We ran r2SCAN+rVV10 on CaLa4Bi5 (Immm) and found that its conventional cell volume (20 atoms) is 720.0 Å³. When B2O3 (diboron trioxide) (R-3c) is calculated with DFT-PBE, the conventional cell volume (hexagonal axes) is 190.5 Å³, the number of atoms in the cell is 30 and the volume per atom is 6.350 Å³.